DFT-PBEsol predicts that the BaGa3Ru(100) surface (space group Pm-3m, no. 221) has a work function φ of 2.9 eV.